Calculated properties

amorphous silicon boron aluminum oxide (B/(Si+B+Al) = 0.31, Al/(Si+B+Al) = 0.18) by r²SCAN+rVV10 (remark: a learned potential made the glass; this method failed its lab check; its conductivities tend to be low) → κAF at 100 K 0.383 W m-1 K-1, κAF at 150 K 0.527 W m-1 K-1, κAF at 200 K 0.630 W m-1 K-1, κAF at 250 K 0.706 W m-1 K-1, κAF at 400 K 0.846 W m-1 K-1, κAF at 500 K 0.898 W m-1 K-1
cubic LaOH (110) (No. 216), 9.9 Å film by LDA (remark: doubtful: it includes the strain energy of another functional's geometry) → surface energy σ 0.95 J/m^2
monoclinic BiKIF₃ (No. 12) by r²SCAN → me* 1.20 m_e
rhombohedral WAl₃O₆ (No. 155) by HSE06 → calculated band gap Eg 2.02 eV
orthorhombic Hg₄CdSe₃STe (No. 20) by Stillinger-Weber (force field) → atomic volume 28.4 A^3/atom
hexagonal Zn₂Mg₃Ac (No. 191) by r²SCAN → incompressibility 47 GPa
Na2(NH3)3BC3N3 (Cmc21) by r²SCAN+rVV10 → K 15.3 GPa
YSc2Zr2N5 (R-3m) by r²SCAN → density ρ 5.83 g/cm3, E_hull (compound itself excluded from the hull) 44 meV per atom, N(EF) 0.19 per eV per atom
trigonal MnCeI₆ (No. 162) by r²SCAN+U+rVV10 shifted to the HSE06 gap → refractive index extrapolated to infinite wavelength 2.31, optical permittivity ε_opt 5.33, index of refraction at 589 nm 2.34, birefringence in the long-wavelength limit 0.173, birefringence at a wavelength of 589 nm 0.678, direct-transition absorption onset at α = 1 × 10⁴ cm⁻¹ 1.72 eV
Ni2Si on GaN(0001) by r²SCAN → interfacial energy per unit area (γ_int) 2.12 J/m^2
α-Pt₂Si(101)/fcc Rh(111) stack by r²SCAN+rVV10 → W_sep 3.28 J/m^2, minimum atom–atom distance between film and substrate 2.47 Å, contact potential -0.0740 eV
orthorhombic MgCa₅ (No. 65) by r²SCAN → real permittivity ε′ at 633 nm -9.7, imaginary permittivity ε″ at 633 nm 4.7
tetragonal VHfSi (No. 129) by r²SCAN → real permittivity ε′ at 633 nm 0.58, imaginary permittivity ε″ at 633 nm 24
orthorhombic Ga₅P₂As₂Sb (No. 44) by GFN1-xTB (tight binding) → atomic volume 24.3 A^3/atom
θ-Al₂O₃, native Al interstitial by HSE06 → (3+/+) level relative to the valence band maximum 4.49 eV, (3+/+) level's depth below the conduction band minimum 2.10 eV
rhombohedral ordered Ge₃Sb₁.₅As₀.₅ (No. 160) by HSE06+D3 → density ρ 5.91 g/cm3, E_hull (compound itself excluded from the hull) 92 meV per atom